First-principles data

r2SCAN predicts that Sc₂IrO₆ in P4₂/mnm (temperature: 300 K) has a lattice contribution to the thermal conductivity of 14 W/(m K), a κ_lat without phonon-isotope scattering of 14 W/(m K), a polycrystalline lattice thermal conductivity (100 nm grain size) of 7.6 W/(m K), a lattice heat diffusivity of 5.0 mm²/s, a C_V of 2.69 MJ/(m³ K) and a heat-capacity-weighted anharmonic linewidth-to-frequency ratio in percent of 1.6. r2SCAN+rVV10 predicts that 3R-MoS₂ in R3m has a Mo-projected mean phonon frequency of 246 cm-1 and a S-projected mean phonon frequency of 321 cm-1. HSE06 predicts that the (010) surface of SrPt₂S₄ in P2₁/m (outermost layer a half layer of PtS₂, subsurface SrPtS₂, from the bulk band edges) has a surface ionization potential of 6.5 eV. r2SCAN gives the (110) surface of RuSeS in Pmn2₁ a surface ionization potential of 4.8 eV.